crystal; space group; theory; result; expt.
Rb2MnGeBr6; No. 225; hybrid DFT (HSE06); calculated direct band gap 2.84 eV; -
CsAlTiO4; No. 44; hybrid DFT (HSE06); calculated direct band gap 5.84 eV; -
PbHfS3; No. 62; hybrid DFT (HSE06); "calculated direct band gap 1.92 eV; calculated band gap with SOC 1.62 eV"; -
Ba3Ta2O8; No. 166; hybrid DFT (HSE06); "calculated direct band gap 6.11 eV; calculated band gap with SOC 6.06 eV"; -
Ba3PbMgUO9; No. 129; hybrid DFT (HSE06); calculated direct band gap 2.07 eV; -
LaScO2Se; No. 63; DFT (r2SCAN); calculated direct band gap 2.70 eV; -
rutile ZnF2; P42/mnm; DFT (r2SCAN); calculated direct band gap 4.28 eV; band gap = 7.0 eV
PbBiO2I; No. 63; hybrid DFT (HSE06); calculated direct band gap 3.36 eV; -
Zn2Pd3O8; No. 12; DFT (r2SCAN); calculated direct band gap 1.41 eV; -
NSe2; No. 1; hybrid DFT (HSE06); "calculated direct band gap 1.76 eV; calculated band gap with SOC 1.69 eV"; -
Sr3Sn2O7; No. 63; DFT (r2SCAN); calculated direct band gap 3.26 eV; -
Na2Tl3RhF9; P-3m1; DFT (r2SCAN); "calculated direct band gap 0.18 eV; calculated band gap with SOC 0.12 eV"; -
AgHg2I; No. 160; hybrid DFT (HSE06); "calculated direct band gap 0.72 eV; calculated band gap with SOC 0.39 eV; calculated minimum direct band gap with spin-orbit coupling 0.68 eV"; -
PbMn(PO4)2; No. 12; hybrid DFT (HSE06); "calculated direct band gap 3.22 eV; calculated band gap with SOC 3.21 eV"; -
Mg2Hg2SF6; No. 227; hybrid DFT (HSE06); "calculated direct band gap 4.50 eV; calculated band gap with SOC 4.19 eV; calculated minimum direct band gap with spin-orbit coupling 4.29 eV"; -
TlPbZrNbO6; R3m; hybrid DFT (HSE06); "calculated direct band gap 3.25 eV; density 8.16 g/cm^3; energy above the convex hull of competing phases 65 meV per atom"; -